DFT results

According to r2SCAN meta-GGA, CoRh3Ir4 (C2/m) has a plasma frequency of 5.71 eV, a Fermi velocity v_F (rms) of 4.10 ×10⁵ m/s, a resistivity–mean free path product (ρλ) of 6.80 ×10⁻¹⁶ Ω m², a minimum plasma energy ħω_p of 4.87 eV, a max. plasma freq. of 6.98 eV and a figure of merit ρλ along the optimal transport axis of 4.90 ×10⁻¹⁶ Ω m².

At the r2SCAN meta-GGA level, Ti3ZnIn (C2/m) shows a plasma frequency of 1.50 eV, a Fermi velocity v_F (rms) of 1.56 ×10⁵ m/s, a resistivity–mean free path product (ρλ) of 36.8 ×10⁻¹⁶ Ω m², a minimum plasma energy ħω_p of 1.09 eV, a max. plasma freq. of 2.00 eV and a figure of merit ρλ along the optimal transport axis of 21.8 ×10⁻¹⁶ Ω m².

At the r2SCAN meta-GGA level, YNi4Sb2 (P42/mnm) shows a plasma frequency of 2.85 eV, a Fermi velocity v_F (rms) of 2.72 ×10⁵ m/s, a resistivity–mean free path product (ρλ) of 18.5 ×10⁻¹⁶ Ω m², a minimum plasma energy ħω_p of 2.41 eV, a max. plasma freq. of 3.57 eV and a figure of merit ρλ along the optimal transport axis of 12.7 ×10⁻¹⁶ Ω m².

According to r2SCAN meta-GGA, Ba6PtCuAu2 (R3) has a plasma frequency of 1.90 eV, a Fermi velocity v_F (rms) of 3.00 ×10⁵ m/s, a resistivity–mean free path product (ρλ) of 44.0 ×10⁻¹⁶ Ω m², a minimum plasma energy ħω_p of 1.73 eV, a max. plasma freq. of 2.19 eV and a figure of merit ρλ along the optimal transport axis of 35.6 ×10⁻¹⁶ Ω m².

According to r2SCAN meta-GGA, CoNiIr (Imm2) has a plasma frequency of 5.52 eV, a Fermi velocity v_F (rms) of 3.75 ×10⁵ m/s, a resistivity–mean free path product (ρλ) of 7.43 ×10⁻¹⁶ Ω m², a minimum plasma energy ħω_p of 4.48 eV, a max. plasma freq. of 6.81 eV and a figure of merit ρλ along the optimal transport axis of 4.95 ×10⁻¹⁶ Ω m².

At the r2SCAN meta-GGA level, Zr3PtGa3 (C2/m) shows a plasma frequency of 2.73 eV, a Fermi velocity v_F (rms) of 3.34 ×10⁵ m/s, a resistivity–mean free path product (ρλ) of 23.6 ×10⁻¹⁶ Ω m², a minimum plasma energy ħω_p of 2.22 eV, a max. plasma freq. of 3.04 eV and a figure of merit ρλ along the optimal transport axis of 19.9 ×10⁻¹⁶ Ω m².

According to r2SCAN meta-GGA, Pt9Sn2Ge (P4/mmm) has a plasma frequency of 2.33 eV, a Fermi velocity v_F (rms) of 3.20 ×10⁵ m/s, a resistivity–mean free path product (ρλ) of 31.0 ×10⁻¹⁶ Ω m², a minimum plasma energy ħω_p of 2.18 eV, a max. plasma freq. of 2.41 eV and a figure of merit ρλ along the optimal transport axis of 29.6 ×10⁻¹⁶ Ω m².

According to r2SCAN meta-GGA, MgCu5Zn2 (Immm) has a plasma frequency of 7.75 eV, a Fermi velocity v_F (rms) of 10.2 ×10⁵ m/s, a resistivity–mean free path product (ρλ) of 8.68 ×10⁻¹⁶ Ω m², a minimum plasma energy ħω_p of 7.56 eV, a max. plasma freq. of 7.95 eV and a figure of merit ρλ along the optimal transport axis of 8.37 ×10⁻¹⁶ Ω m².